AlVB4 [Immm]; r2SCAN (remark: metallic, and in good metals electrons carry most of the heat); K/μ 1.16; longitudinal wave velocity 10.7 km s⁻¹; transverse sound velocity 6.78 km s⁻¹; Debye-averaged speed of sound 7.46 km s⁻¹; Debye temperature (ΘD) 1104 K; amorphous limit of the lattice thermal conductivity 3.3 W/(m K)
PbSnPd4Sc4 [P4/mbm]; MACE-MPA-0 (machine-learned potential); polycrystalline transverse sound velocity 2.116 km s⁻¹; θD from the mean sound velocity 261.3 K
MgSiF6 [R-3], temperature: 600 K; r2SCAN; heat-carrier mean free path (median) 9.5 nm; median heat-carrier speed 3.2 km s⁻¹; median relaxation time of heat-carrying phonons 2.8 ps
C11H9N3O2 [P2_1]; r²SCAN+rVV10; electron effective mass for density of states calculations 15 m_e; effective density of states at the conduction band edge at 300 K 1.5e+21 cm^-3; ΔE to next CB 0.00 eV; effective hole mass 4.8 m_e; valence band DOS mass 6.9 m_e; NV (300 K) 4.6e+20 cm^-3
Ir5Mg2B2As [P4/mbm]; r2SCAN; density of states within about 0.4 eV of the Fermi energy 0.249 states/eV per atom
Bi14O36Se5 [C2], nitrogen replacing oxygen, 4c site (0.19, 0.76, 0.95), in equilibrium with the host's decomposition products; r²SCAN with HSE06 band edges; defect formation energy at mid-gap 4.35 eV
CoBO3 [R-3c]; r²SCAN+U; average on-site IFC (Co) 473 N/m; average on-site IFC (B) 611 N/m; average on-site IFC (O) 410 N/m
NixCu1−xWO4 (x = 0.75) [P2/c], randomly substituted solid solution; HSE06; computed VBM–CBM gap 3.2 eV
GaIn3YN5 [R3m]; PBEsol (remark: doubtful: the gap is so narrow that the bands may be inverted); electron band mass 0.07 m_e
Al4Pd6Ca [P-6m2]; r2SCAN; electric field gradient Vzz at Ca -1.73 ×10²¹ V/m²; asymmetry parameter η of the Ca EFG tensor 0.00; absolute value of the nuclear quadrupole coupling constant of calcium 1.71 MHz; highest zero-field quadrupole resonance frequency of the Ca nuclei 0.365 MHz
BiInS [C2/m]; PET-OMat-S+D3(BJ) (machine-learned potential); volume 29 Å^3/atom
Ir3Rh2Y2B4 [Fmmm]; r2SCAN; imaginary part of the dielectric constant due to interband transitions at 3 eV 14; imaginary part of the dielectric constant due to interband transitions at 5 eV 8.8
CrAlSc2O6 [R3]; r²SCAN+U; K/μ 1.96; longitudinal wave velocity 8.86 km s⁻¹; transverse sound velocity 4.88 km s⁻¹; Debye-averaged speed of sound 5.44 km s⁻¹; Debye temperature (ΘD) 747 K; amorphous limit of the lattice thermal conductivity 2.2 W/(m K)
Sn4Cu4Tb3 [Immm]; r2SCAN; average Bader charge of Tb 1.51 e; average Bader charge of Cu -0.36 e; average Bader charge of Sn -0.78 e
TiHf3N [C2/m]; r2SCAN; volume 18 Å^3/atom
BaHgSe2O6 [R-3]; r2SCAN; electric field gradient Vzz at Ba 1.87 ×10²¹ V/m²; asymmetry parameter η of the Ba EFG tensor 0.00; absolute value of the nuclear quadrupole coupling constant of barium 10.7 MHz; highest zero-field quadrupole resonance frequency of the Ba nuclei 5.34 MHz; electric field gradient Vzz at Se -34.5 ×10²¹ V/m²; asymmetry parameter η of the Se EFG tensor 0.00
amorphous Co65Ni20P15; r2SCAN (remark: a learned potential made the glass; some cells are partly ordered); dens. 8.31 g/cc
OF [C2]; HSE06; computed smallest direct gap 4.49 eV
BiInCuAu3 [P3m1]; LDA; computed VBM–CBM gap 0.0 eV
NaSn2(PO4)3 [R-3], holes; HSE06 + SOC (remark: The holes are so heavy that they may hop rather than move in bands, which the calculation assumes); Seebeck coefficient at 900 K and a carrier concentration of 1e+18 cm⁻³ 852 uV/K; Seebeck coefficient at 900 K and a carrier concentration of 1e+19 cm⁻³ 654 uV/K; Seebeck coefficient at 900 K and a carrier concentration of 1e+20 cm⁻³ 456 uV/K; Seebeck coefficient at 900 K and a carrier concentration of 1e+21 cm⁻³ 260 uV/K
ZnMg3O4 [Pmmm], interstitial oxygen, at the chemical potential limit most favorable to the defect; r²SCAN with HSE06 band edges; energy of formation for net charge +2 with the electron chemical potential at the VBM 4.33 eV; energy of formation for net charge +1 with the electron chemical potential at the VBM 3.77 eV; energy of formation for net charge 0 with the electron chemical potential at the VBM 3.57 eV; energy of formation for net charge -1 with the electron chemical potential at the VBM 7.49 eV; energy of formation for net charge -2 with the electron chemical potential at the VBM 11.44 eV
Au6PdCr2 [C2/m]; r2SCAN; asymmetry parameter η of the Cr EFG tensor 0.99; absolute value of the nuclear quadrupole coupling constant of chromium 1.40 MHz; highest zero-field quadrupole resonance frequency of the Cr nuclei 0.808 MHz; electric field gradient Vzz at Pd -3.06 ×10²¹ V/m²; asymmetry parameter η of the Pd EFG tensor 0.68
amorphous Ta0.91Ti0.09O2.45; r²SCAN+rVV10 (remark: a learned potential made the glass); dens. 7.27 g/cc
La2O2Se [P-3m1], N on Se's site, in the growth that favours it most; r²SCAN with HSE06 band edges; energy of formation for net charge +1 with the electron chemical potential at the VBM 1.40 eV; energy of formation for net charge 0 with the electron chemical potential at the VBM 2.11 eV; energy of formation for net charge -1 with the electron chemical potential at the VBM 3.16 eV
NpRh2Cs2S6 [C2/m]; HSE06; computed smallest direct gap 2.28 eV
TiRbCs2F6 [P-1]; r²SCAN+U; minimum Ti–F interatomic distance 1.94 Å; minimum Rb–F interatomic distance 2.68 Å; minimum Cs–F interatomic distance 3.13 Å
MoBa2O3F4 [Cc]; r2SCAN; K/μ 2.29; longitudinal wave velocity 4.39 km s⁻¹; transverse sound velocity 2.31 km s⁻¹; Debye-averaged speed of sound 2.58 km s⁻¹; Debye temperature (ΘD) 307 K; amorphous limit of the lattice thermal conductivity 0.80 W/(m K)
beta-HgI2O6; r²SCAN+rVV10 and r²SCAN; Fröhlich polaron constant α of conduction electrons 5.11; binding energy of the electron polaron 199 meV; Fröhlich polaron coupling constant for holes 4.72; binding energy of the hole polaron 183 meV; averaged LO-phonon energy ELO 36 meV
Sn2Ni2Y3 [Immm]; r2SCAN; minimum Ni–Ni interatomic distance 2.22 Å; minimum Ni–Sn interatomic distance 2.61 Å; minimum Y–Ni interatomic distance 2.87 Å
HfZrO4 [Pc], La on Hf's site next to Ta on Hf's site, an ordered alloy; HSE06 (remark: some electrons of La_Hf–Ta_Hf(-3) may be the host's own); total magnetic moment in charge state -3 1 μ_B
V2SrCs2O7 [C2/c]; r²SCAN shifted to the HSE06 gap; 589 nm refractive index for polarization 8° off the c-axis 1.79; refractive index along the b axis at 589 nm 1.88; refractive index at 589 nm for light polarized almost perpendicular to the bc plane 1.88
LaSiBi [Cmcm]; r²SCAN+rVV10; plasma energy 3.33 eV; rms Fermi velocity ⟨v_F²⟩^(1/2) 5.69 ×10⁵ m/s; λ × ρ0 27.3 ×10⁻¹⁶ Ω m²; min. plasma freq. 2.76 eV; largest principal plasma frequency 3.96 eV; best-axis ρλ 20.0 ×10⁻¹⁶ Ω m²